First-principles data

Q: What does r²SCAN give for InSiS3 [P-31m]?
A: The volume of the unit cell (Z = 2) is 229.9 Å³ and the volume per atom is 22.99 Å³.

Q: What does MACE-MPA-0 (machine-learned potential) give for LaYInCd [F-43m]?
A: The unit-cell volume (Z = 4) is 458.3 Å³.

Q: What does r2SCAN+D4 give for As3PTeS4 [P-1]?
A: The cell volume V is 484.6 Å³ and the number of atoms in the cell is 18.

Task: estimate the r²SCAN result for ScCu2NiB [P4/mmm].
Answer: cell volume V 62.14 Å³ and number of atoms in the cell 5

Q: What does GGA-PBEsol give for K2CaI4 [C2/m]?
A: The unit cell volume (Z = 2) is 568.3 Å³.

Task: estimate the r²SCAN result for ScMgAu [P-62m].
Answer: unit-cell volume 180.7 Å³ and number of formula units Z 3

Task: estimate the SevenNet-l3i5 (machine-learned potential) result for Nb4Pt [Fmmm].
Answer: conventional cell volume 355.1 Å³ and number of atoms in the cell 20

Q: What does HSE06+D3 give for rock-salt LaSb [Fm-3m]?
A: The cell volume is 264.2 Å³ and the number of formula units Z is 4.

Task: estimate the r²SCAN result for Pb2HfSnO6 [Pmm2].
Answer: unit cell volume (10 atoms) 139.9 Å³

Q: What does r2SCAN+rVV10 give for Cd4(SH)S3Cl [P21/m]?
A: The unit-cell volume is 474.8 Å³ and the number of formula units Z is 2.

Q: What does r2SCAN+SOC give for Ca2AgIn [Fm-3m]?
A: The volume of the conventional unit cell (Z = 4) is 428.0 Å³.

Q: What does r²SCAN give for La3CuO6 [P2/m]?
A: The cell volume is 148.6 Å³, the number of atoms in the cell is 10 and the volume per atom is 14.86 Å³.

Task: estimate the MS2 result for GaAl2P2Sb [I-4m2].
Answer: conventional cell volume (12 atoms) 276.6 Å³

Task: estimate the r²SCAN result for Sc2AlInSi4O14 [C2].
Answer: volume of the conventional unit cell 490.2 Å³ and number of formula units Z 2

Q: What does PET-MAD-S 1.6+D3(BJ) (machine-learned potential) give for fcc Ar [Fm-3m]?
A: The cell volume is 148.8 Å³ and the number of atoms in the cell is 4.

Task: estimate the SevenNet-0 (machine-learned potential) result for Ta5WCN5 [P3m1].
Answer: unit cell volume 131.2 Å³, number of formula units Z 1 and volume per atom 10.94 Å³

Task: estimate the r2SCAN+rVV10 result for BeWN2 [P63mc].
Answer: cell volume 70.56 Å³, number of atoms in the cell 8 and volume per atom 8.820 Å³

Task: estimate the r2SCAN+rVV10 result for B2NP [P-6m2].
Answer: cell volume V (Z = 1) 49.53 Å³

Q: What does GGA-PBEsol give for CoBeB [Cmcm]?
A: The conventional cell volume is 91.44 Å³, the number of formula units Z is 4 and the volume per atom is 7.620 Å³.

Q: What does LDA give for YPt2P2 [P4/nmm]?
A: The unit cell volume is 165.6 Å³, the number of atoms in the cell is 10 and the volume per atom is 16.56 Å³.

Q: What does r²SCAN give for Ni5Zn4Si2 [Immm]?
A: The cell volume (22 atoms) is 264.0 Å³.

Task: estimate the r²SCAN result for Zr2NbMoC4 [P-6m2].
Answer: volume of the conventional unit cell 94.00 Å³ and number of formula units Z 1

Q: What does LDA give for InGaS3 [R3c]?
A: The unit-cell volume (hexagonal axes, Z = 6) is 581.7 Å³.

Q: What does GGA-PBE give for RbInTe2 [C2/c]?
A: The cell volume V is 703.4 Å³ and the number of formula units Z is 4.